monoclinic Y₂O₃ (C2/m), point defect La_{Y}, lattice site 4i, frac. coords [0.14, 0, 0.49] by r2SCAN with HSE06 band edges -> number of unpaired electrons (q = +1) 1, number of unpaired electrons (q = 0) 0.00, number of unpaired electrons (q = -1) 1, number of unpaired electrons (q = -2) 0.00
Ti₂Pd₂Cu₂InAl (P4̄m2) by DFT-r2SCAN -> V_zz(Pd) 2.74 ×10²¹ V/m², η_Q(Pd) 0.51, magnitude of C_Q(Pd) 43.7 MHz, position of the highest-frequency peak in the palladium NQR spectrum 12.5 MHz, V_zz(Cu) 0.83 ×10²¹ V/m², η_Q(Cu) 0.80
Co₂Cu₅Al₅ (P3m1) by WC (remark: doubtful: it includes the strain energy of another functional's geometry) -> E_form -0.09 eV per atom
Li₂CoSnO₄ (C2) by DFT-HSE06 -> calculated band gap 2.89 eV
CaS2O7 (P-1), holes by r2SCAN+SOC (remark: The holes are so heavy that they may hop rather than move in bands, which the calculation assumes) -> thermoelectric power at 600 K and a carrier density of 1e+18 cm⁻³ 814 μV/K, thermoelectric power at 600 K and a carrier density of 1e+19 cm⁻³ 616 μV/K, thermoelectric power at 600 K and a carrier density of 1e+20 cm⁻³ 418 μV/K, thermoelectric power at 600 K and a carrier density of 1e+21 cm⁻³ 220 μV/K
MgPt₅ (Cmmm), uniaxial [100] strain of +1.5%, laterally clamped by EAM (force field) -> lowest zone-centre optic mode frequency (negative when imaginary) 74.79 cm-1
Zr₅Ti₄Ir₄ (I4/m) by DFT-r2SCAN -> mean Bader charge on zirconium atoms 1.40 e, mean Bader charge on titanium atoms 1.09 e, mean Bader charge on iridium atoms -2.82 e
SrPt₂As₂ (Pbcn), temperature: 600, bands: hse06, carriers: electrons, doping: 19 by phonons at Γ and the response to a field (r2SCAN) -> low-frequency dielectric constant used as input to AMSET 21.7, effective polar-mode energy E_po 13 meV